| formula | functional | remark | result |
|---|---|---|---|
| BaSe3(001) on cubic LaAlO3(100) | r2SCAN+rVV10 | - | interfacial work of separation 1.17 J/m2; closest atomic contact across the interface 2.62 angstrom; interface dipole Δ 2.97 eV |
| CaMg2As2(10-11) on orthorhombic CsPbBr3(010) | r2SCAN+rVV10 | - | interfacial work of separation 0.653 J/m2; closest atomic contact across the interface 2.60 angstrom; interface dipole Δ -1.13 eV |
| Pd(001) in contact with baryte-structured BaSO4(001) | r2SCAN+rVV10 | this method failed a lab check: a work of adhesion's change between two substrates | interfacial work of separation 0.62 J/m2; work of adhesion (limited to the metal's work of cohesion) 0.62 J/m2; Young's contact angle 135 degrees |
| P6422 TaSi2(10-10) on Cmc21 Ag2GeS3(100) | r2SCAN+rVV10 | this method failed a lab check: work of separation | interfacial work of separation 1.60 J/m2 |
| Mo3Al2C(100) on WB(001) | r2SCAN+rVV10 | - | interfacial work of separation 4.20 J/m2; closest atomic contact across the interface 1.65 angstrom; Φ(film) − Φ(substrate) -0.342 eV |
| NbSe2(0001) on Rh(110), fit 3 | r2SCAN+rVV10 | - | interfacial work of separation 2.04 J/m2; closest atomic contact across the interface 2.36 angstrom; Φ(film) − Φ(substrate) 1.19 eV |
| Sn(100) on TiGe2(111) | r2SCAN+rVV10 | - | interfacial work of separation 1.04 J/m2; closest atomic contact across the interface 2.78 angstrom; Φ(film) − Φ(substrate) -0.487 eV |
| Ru(10-11) on Au(111) | r2SCAN+rVV10 | - | interfacial work of separation 3.45 J/m2; closest atomic contact across the interface 2.68 angstrom; Φ(film) − Φ(substrate) -0.172 eV |
| DyH2(111) on BeO(11-20) | r2SCAN+rVV10 | this method failed a lab check: work of separation | interfacial work of separation 1.29 J/m2 |
| P-6m2 WC(11-20) on Fm-3m Co(111) | r2SCAN+rVV10 | - | interfacial work of separation 4.51 J/m2; closest atomic contact across the interface 1.94 angstrom; Φ(film) − Φ(substrate) -0.46 eV |
| Pnma Ca2Ge(100) on P-3m1 ZrSe2(0001) | r2SCAN+rVV10 | - | interfacial work of separation 1.07 J/m2; closest atomic contact across the interface 2.85 angstrom |
| SrAgP(10-10) on ZnTe(100) | r2SCAN+rVV10 | - | interfacial work of separation 0.79 J/m2; closest atomic contact across the interface 2.38 angstrom; interface dipole Δ -0.58 eV |
| Cu(111) in contact with Zr-ended 211 MAX-structured Zr2SnC(0001) | r2SCAN+rVV10 | - | interfacial work of separation 3.89 J/m2; work of adhesion (limited to the metal's work of cohesion) 3.71 J/m2; Young's contact angle 0 degrees; equilibrium interface separation deq 2.38 angstrom |
| Tl2O(0001) on hexagonal MoTe2(0001) | r2SCAN+rVV10 | - | interfacial work of separation 0.381 J/m2; closest atomic contact across the interface 4.00 angstrom; interface dipole Δ -0.158 eV |
| monoclinic HfO2(10-1) on Sr3SiO5(100), fit 2 | r2SCAN+rVV10 | - | interfacial work of separation 1.82 J/m2; closest atomic contact across the interface 2.05 angstrom; interface dipole Δ 1.44 eV |
| PtAs2(110) on Mg2Sn(110) | r2SCAN+rVV10 | - | interfacial work of separation 1.65 J/m2; closest atomic contact across the interface 2.53 angstrom; interface dipole Δ 0.913 eV |
| Pm-3m HoHg(110) on Im-3m V(110) | r2SCAN+rVV10 | - | interfacial work of separation 3.07 J/m2; closest atomic contact across the interface 2.73 angstrom; Φ(film) − Φ(substrate) -1.19 eV |
| GaAs(110) on ZrOS(110) | r2SCAN+rVV10 | - | interfacial work of separation 1.22 J/m2; closest atomic contact across the interface 2.43 angstrom; interface dipole Δ 0.21 eV |
| ThTe(110) on WSi2(001) | r2SCAN+rVV10 | - | interfacial work of separation 2.66 J/m2; closest atomic contact across the interface 2.90 angstrom; Φ(film) − Φ(substrate) -1.98 eV |
| Pt3Sn(111) in contact with fluorite-structured ThO2(110) | r2SCAN+rVV10 | this method failed a lab check: a work of adhesion's change between two substrates | interfacial work of separation 1.07 J/m2; work of adhesion (limited to the metal's work of cohesion) 1.07 J/m2; Young's contact angle 112 degrees |
| P6/mmm ZrB2(10-11) on P-43m Cu3TaS4(110) | r2SCAN+rVV10 | this method failed a lab check: work of separation | interfacial work of separation 1.69 J/m2 |
| CuGaS2(101) on Ba3V2O8(01-12) | r2SCAN+rVV10 | - | interfacial work of separation 0.824 J/m2; closest atomic contact across the interface 1.86 angstrom; interface dipole Δ 1.88 eV |
| BaAg5(10-10) on KLaS2(10-14) | r2SCAN+rVV10 | this method failed a lab check: work of separation | interfacial work of separation 0.74 J/m2 |
| Im-3m Ta(110) on Fm-3m LaP(100) | r2SCAN+rVV10 | this method failed a lab check: work of separation | interfacial work of separation 2.49 J/m2 |